DFT results

According to r2SCAN+rVV10, TiMnTe4 (space group P-3m1) (ε_biax = +1.5% in the (0001) plane) has a volume of 28 Å3/atom. According to r2SCAN, Y2AuGa3 (space group P3m1) has a volume of 21 Å3/atom. At the r2SCAN level, half-Heusler MgPtSb (space group F-43m) shows a volume of 21 Å3/atom. According to r2SCAN, TaCo2B4 (space group Immm) has a volume of 8 Å3/atom.